Computed values

FrMoBr6 in C2/c; r²SCAN+U+rVV10; magnetic ordering (Curie) temperature 16 K; mean-field transition temperature TMF 22 K; paramagnetic Curie temperature θp 22 K; magnon bandwidth 21 meV; magnon stiffness constant D 82 meV Å²; exchange stiffness coefficient 0.13 pJ/m
Ti2CrPt in P4/mmm; r2SCAN meta-GGA; magnetic ordering (Curie) temperature 526 K; mean-field transition temperature TMF 713 K; paramagnetic Curie temperature θp 713 K; magnon bandwidth 450 meV
Rb2Co2O3 in Pnma; r2SCAN meta-GGA; magnetic ordering (Curie) temperature 233 K; mean-field transition temperature TMF 636 K; paramagnetic Curie temperature θp -616 K; magnon bandwidth 124 meV
Ti5Fe4Al in P4/mmm; r2SCAN meta-GGA; magnetic ordering (Curie) temperature 921 K; mean-field transition temperature TMF 1220 K; paramagnetic Curie temperature θp 1160 K
rhenium(VI) chloride (ReCl6) in R-3; r2SCAN meta-GGA; magnetic ordering (Curie) temperature 278 K; mean-field transition temperature TMF 359 K; paramagnetic Curie temperature θp 359 K; magnon bandwidth 257 meV; vs experiment: ReCl6 (phase not stated): Curie-Weiss temperature -28 K (98 to 300 K)
HfFeSi in Pnma; r2SCAN meta-GGA; magnetic ordering (Curie) temperature 682 K; mean-field transition temperature TMF 929 K; paramagnetic Curie temperature θp 929 K; magnon bandwidth 371 meV
RhPd4Pt5 in P4/mmm; r2SCAN meta-GGA; magnetic ordering (Curie) temperature 292 K; mean-field transition temperature TMF 621 K; paramagnetic Curie temperature θp 479 K; magnon bandwidth 836 meV
Sr2PtRuO6 in C2/m; r2SCAN meta-GGA; magnetic ordering (Curie) temperature 93 K; mean-field transition temperature TMF 203 K; paramagnetic Curie temperature θp -90 K; magnon bandwidth 208 meV
SrCu3Ru4O12 in Im-3; r2SCAN meta-GGA; magnetic ordering (Curie) temperature 317 K; mean-field transition temperature TMF 491 K; paramagnetic Curie temperature θp 173 K; magnon bandwidth 409 meV